| formula | space group | method | remark | result |
|---|---|---|---|---|
| CsTaSe3 | #36 | r²SCAN | - | magnetic moment per formula unit 0.00 μB |
| MnRh2Al3 | #123 | r2SCAN+SOC | - | magnetic moment 2.45 μB per formula unit |
| SrCuSF | #129 | HSE06 | - | net magnetic moment 0.00 μB/formula unit |
| Cu5I2O12 | #12 | r2SCAN+U | the magnetic order is undecided | magnetic moment per formula unit 0.00 μB |
| CaZn5 | #191 | r²SCAN | - | net moment 0.00 μB/formula unit |
| tolbachite (CuCl2) | #12 | PBE0 | other calculations of this phase find no net moment | magnetic moment 1.00 μB per formula unit |
| LaVF7 | #4 | r2SCAN+U+rVV10 | the magnetic order is undecided | net magnetic moment 1.00 μB/formula unit |
| CrSiTe3 | #148 | r²SCAN | the magnetic order is undecided | total magnetic moment per formula unit 3.0 μB |
| Li6Hf2Zr5TiNi8In6Pb2 | #160 | HSE06 | - | net magnetic moment 0.00 μB per formula unit |
| Cu3AsS4 | #160 | r²SCAN | the magnetic order is undecided | total spin moment per formula unit 0.78 μB |
| FeCo3Ni2 | #156 | HISS | another spin order may be lower | net moment per formula unit 10.55 μB |
| HfPt3B2 | #191 | r²SCAN | - | net magnetic moment 0.00 μB/formula unit |
| TlCa2IrO6 | #12 | r²SCAN | - | net magnetic moment 0.00 μB/formula unit |
| ZnZrN2 | #10 | HSE06 | - | total magnetic moment per formula unit 0.00 Bohr magnetons |
| CuZnO2 | #65 | r2SCAN+U | - | total magnetic moment per formula unit 0.00 μB |
| Be3VO4 | #221 | HSE06 | - | net moment 0.00 μB/formula unit |
| Rb3AgO2 | #15 | r²SCAN | - | magnetic moment 0.00 μB/formula unit |
| NiWF6 | R-3 | HSEsol | - | total magnetic moment per formula unit 0.00 Bohr magnetons |
| AgMg2InSe4 | Pmn21 | r2SCAN+rVV10 | - | total spin moment 0.00 μB/formula unit |
| CaPb2O5 | C2/c | r2SCAN+rVV10 | - | total spin moment 0.00 μB/formula unit |
| Zr2InC | #63 | r²SCAN | - | total magnetic moment per formula unit 0.00 μB |
| Na3LuBr6 | P21/c | r2SCAN+rVV10 | - | total magnetic moment 0.00 μB/formula unit |
| Zr2MnSi2 | #127 | r²SCAN | - | net magnetic moment 2.71 μB/formula unit |
| Ca3PbFe12Ti16O48 | R3 | r2SCAN+U | - | magnetic moment 48.0 μB/formula unit |